When the (110) surface of CaZn (Pm-3m) (20.4 Å film) is calculated with mBEEF, the work function is 3.16 eV.